First-principles data

1. CrN2 (P63/mmc, #194), H_i center: DFT-r2SCAN binding energy of an extra hydrogen atom to the host lattice -2.33 eV, ΔV on adding one H atom 4.5 Å^3, change in total magnetization of the cell upon insertion of one H atom 1 μ_B